Calculated properties

## Ti3CuO (Cmcm, #63)
r²SCAN results
DOS(EF): 0.74 per eV per atom

## CaFe2Al (Pmma, #51)
r²SCAN results
DOS(EF): 0.59 per eV per atom

## Sr3Ir8B6 (Fmmm)
r²SCAN results
DOS(EF): 0.20 per eV per atom

## YNi2Ga (Pmma, #51)
r²SCAN results
DOS(EF): 0.51 per eV per atom

## MnPd4Al (Cmmm, #65)
r²SCAN results
DOS(EF): 0.28 per eV per atom

## YSc3 (Imm2, #44)
r²SCAN results
DOS(EF): 0.85 per eV per atom

## Sr6Si2ON (Fm-3m, #225)
r²SCAN+rVV10 results
DOS(EF): 0.55 per eV per atom

## Au2Ga2Al (P6_3/mmc, #194)
r²SCAN results
DOS(EF): 0.25 per eV per atom